[r2SCAN meta-GGA] tetragonal Sc₂ZnO₂ (#139): cell volume (Z = 2) = 146.5 Å³